{"formula": "potarite (PdHg)", "sg": "#123", "xc": "r2SCAN", "unit-cell volume (Z = 1) [Å³]": 35.37, "volume per atom [Å³]": 17.69}
{"formula": "tetragonal TaCu5", "sg": "#123", "xc": "PBEsol", "unit-cell volume [Å³]": 74.60, "number of atoms in the cell": 6, "volume per atom [Å³]": 12.43}
{"formula": "trigonal GeBi3SbTe7", "sg": "#156", "xc": "rev-vdW-DF2", "unit-cell volume (Z = 1) [Å³]": 395.0, "volume per atom [Å³]": 32.91}
{"formula": "HfGeSi2O8", "sg": "Cmm2", "xc": "HSE06", "unit-cell volume (Z = 2) [Å³]": 223.0}